Compound & Space group & System & Theory & Remark & Result \\
\hline
Ba$_2$Rh$_2$In$_3$ & #12 & - & r2SCAN & - & E$_{hull}$ 12 meV/atom; cohesive energy 3.71 eV atom⁻¹; DOS at the Fermi level 0.42 per eV per atom; Sommerfeld constant without mass enhancement 6.93 mJ/(mol K²); ρ$_{calc}$ 7.40 g/cc \\
Ca$_3$Al$_3$SbSi$_2$O$_{14}$ & #150 & - & r2SCAN & - & 300 K volume 12.05 Å³/atom; density ρ at room temperature 3.61 g/cc; static-lattice bulk modulus 117 GPa; modulus of hydrostatic compression at a temperature of 0 K 114 GPa; modulus of hydrostatic compression at a temperature of 300 K 112 GPa; heat capacity C$_p$ at room temperature 396 J/(mol K) \\
VSi & P213 & - & PBEsol+DMFT & - & Sommerfeld coefficient γ 2.762 mJ/(mol K²) \\
Y$_2$MnCo$_3$ & #194 & - & r2SCAN & - & E$_{hull}$ 74 meV/atom; cohesive energy 4.35 eV atom⁻¹; DOS at the Fermi level 0.71 per eV per atom; Sommerfeld constant without mass enhancement 10.02 mJ/(mol K²); ρ$_{calc}$ 6.90 g/cc \\
CuIn$_2$ & #70 & - & r2SCAN & - & E$_{hull}$ 62 meV/atom; cohesive energy 2.91 eV atom⁻¹; DOS at the Fermi level 0.32 per eV per atom; Sommerfeld constant without mass enhancement 2.25 mJ/(mol K²); ρ$_{calc}$ 8.23 g/cc \\
Ba2MgAg6Al & R-3m & - & r2SCAN & - & E$_{hull}$ 89 meV/atom; cohesive energy 2.83 eV atom⁻¹; DOS at the Fermi level 0.48 per eV per atom; Sommerfeld constant without mass enhancement 11.3 mJ/(mol K²); ρ$_{calc}$ 6.21 g/cc \\
Cd4SSe2Te & P-4m2 & - & PBEsol & - & lowest zone-center optical phonon frequency (negative if imaginary) 27.75 cm^-1; direction-averaged CLTE at room temperature 4.474 10⁻⁶/K; Gruneisen gamma at room temperature 0.494; C$_p$ at room temperature 191.92 J/(mol K); entropy at 298.15 K 340.72 J/(mol K) \\
C12H2AgCl2N4 & P2/c & - & r²SCAN+rVV10 & - & C$_V$ at 50 K 71 J/(mol K); C$_V$ at 100 K 136 J/(mol K); C$_V$ at 200 K 225 J/(mol K); C$_V$ at 298 K 286 J/(mol K); C$_V$ at 600 K 393 J/(mol K); C$_V$ at 1000 K 454 J/(mol K) \\
Ti$_2$Cu$_3$ & #129 & - & PBEsol+DMFT & - & Sommerfeld coefficient γ 12.410 mJ/(mol K²) \\
Hf$_3$Ru$_2$Pd & #123 & - & PBEsol+DMFT & - & Sommerfeld coefficient γ 9.228 mJ/(mol K²) \\
CaFeAl9 & P63/mmc & - & r2SCAN & - & E$_{hull}$ 15 meV/atom; cohesive energy 3.73 eV atom⁻¹; DOS at the Fermi level 0.29 per eV per atom; Sommerfeld constant without mass enhancement 7.6 mJ/(mol K²); ρ$_{calc}$ 2.93 g/cc \\
RaCa$_2$O$_3$ & #164 & - & r²SCAN, harmonic, at constant volume & - & r²SCAN-calculated harmonic lattice heat capacity C$_v$ at 298 K 133.2 J/(mol K) \\
Pt$_2$Ni$_2$CuRu$_3$ & #69 & +2% biaxial (001) strain at constant perpendicular cell length & PBEsol+DMFT & - & Sommerfeld coefficient γ 48.496 mJ/(mol K²) \\
Nb$_3$V$_8$Au & #156 & - & r2SCAN & - & E$_{hull}$ 73 meV/atom; cohesive energy 5.02 eV atom⁻¹; DOS at the Fermi level 1.01 per eV per atom; Sommerfeld constant without mass enhancement 28.6 mJ/(mol K²); ρ$_{calc}$ 8.18 g/cc; formation energy per atom including spin-orbit coupling -0.021 eV atom⁻¹ \\
CaMgGa$_3$ & #119 & - & r2SCAN & - & E$_{hull}$ 0.0 meV/atom; cohesive energy 2.90 eV atom⁻¹; DOS at the Fermi level 0.21 per eV per atom; Sommerfeld constant without mass enhancement 2.50 mJ/(mol K²); ρ$_{calc}$ 4.40 g/cc \\
MoNiAg2Al6 & Amm2 & -3% uniaxial strain along [100], other dimensions held & PBEsol+DMFT & - & Sommerfeld coefficient γ 7.93 mJ/(mol K²) \\
La$_2$O$_3$-HfO$_2$ glass (molar ratio 40.8:59.2) & - & - & r²SCAN+rVV10 & a learned potential made the glass & phonon entropy S$_{ph}$ (T = 300 K) 2.90 k_B per atom; zero-point energy (ZPE) 56.3 meV/atom \\
HfTi$_3$MoS$_{10}$ & #156 & - & PBEsol+DMFT & - & Sommerfeld coefficient γ 3.73 mJ/(mol K²) \\
Ni2FeAsO6 & R3 & - & r²SCAN+U & - & vibrational entropy at 50 K 4 J/(mol K); vibrational entropy at 100 K 27 J/(mol K); vibrational entropy at 200 K 94 J/(mol K); vibrational entropy at 298 K 159 J/(mol K); vibrational entropy at 600 K 306 J/(mol K); vibrational entropy at 1000 K 427 J/(mol K) \\
Hf$_3$Cu$_6$Ga$_5$ & #71 & - & r2SCAN & - & E$_{hull}$ 13 meV/atom; cohesive energy 4.38 eV atom⁻¹; DOS at the Fermi level 0.36 per eV per atom; Sommerfeld constant without mass enhancement 11.8 mJ/(mol K²); ρ$_{calc}$ 10.18 g/cc; formation energy per atom including spin-orbit coupling -0.335 eV atom⁻¹ \\
ZrP2O6F2 & P-3m1 & - & r²SCAN+rVV10 & - & vibrational entropy at 50 K 21 J/(mol K); vibrational entropy at 100 K 62 J/(mol K); vibrational entropy at 200 K 140 J/(mol K); vibrational entropy at 298 K 205 J/(mol K); vibrational entropy at 600 K 352 J/(mol K); vibrational entropy at 1000 K 480 J/(mol K) \\
gamma-titanium aluminide (TiAl) & - & +3.6% shear deformation between [001] and [110] & PBEsol+DMFT & - & Sommerfeld coefficient γ 5.794 mJ/(mol K²) \\
Ag$_7$ZnGa$_2$Sn$_2$ & #65 & - & r2SCAN & - & E$_{hull}$ 101 meV/atom; cohesive energy 2.73 eV atom⁻¹; DOS at the Fermi level 0.33 per eV per atom; Sommerfeld constant without mass enhancement 9.4 mJ/(mol K²); ρ$_{calc}$ 8.86 g/cc; formation energy per atom including spin-orbit coupling 0.080 eV atom⁻¹ \\
CsPb$_2$F$_7$ & #65 & - & r2SCAN & - & E$_{hull}$ 85 meV/atom; cohesive energy 3.67 eV atom⁻¹; DOS at the Fermi level 0.24 per eV per atom; Sommerfeld constant without mass enhancement 5.5 mJ/(mol K²); ρ$_{calc}$ 5.97 g/cc; formation energy per atom including spin-orbit coupling -2.358 eV atom⁻¹ \\